DFT results

S on O's site in alpha-PbO2-type SnO2 (Pbcn) was studied in hybrid DFT (HSE06) (remark: further charges may be stable), where its (2+/4+) thermodynamic transition level above the valence band edge equals 1.37 eV, its (2+/4+) thermodynamic transition level below the conduction band edge equals 1.76 eV, its (0/2+) thermodynamic transition level above the valence band edge equals 1.96 eV and its (0/2+) thermodynamic transition level below the conduction band edge equals 1.17 eV.
Within DFT (LDA), cubic Rb2BiIO6 (#225) is found to have a minimum optical phonon frequency ω_min at the Γ point (imaginary modes negative) of -31.45 1/cm.